Calculated properties

[r²SCAN and HSE06] Y₂GeRuO₈ (#5): highest LO frequency of the IR-active modes = 824 cm-1
[r²SCAN+U+rVV10 and HSE06] TiMn₅O₁₂ (#12): highest LO frequency of the IR-active modes = 728 cm-1